First-principles data

crystal; space group; functional; orientationally averaged clamped-ion permittivity; lab value
tetragonal perovskite BaTiO₃; -; DFT (r2SCAN); 5.46; electronic permittivity 5.76 (approximate, square of visible refractive index 2.4)
PdSeS; P212121; r²SCAN+rVV10 and r²SCAN; 13.31; -
V₂MoO₈; Cm, no. 8; r²SCAN+rVV10 and r²SCAN; 5.73; -
GeTa(PO₄)₃; R3c, no. 161; DFT (r2SCAN); 2.94; -
Zn₂Sn₂As₃P; C2, no. 5; r²SCAN+rVV10 and r²SCAN; 12.64; -
Cu₃PSe₃S; Cm, no. 8; DFT (r2SCAN); 12.63; -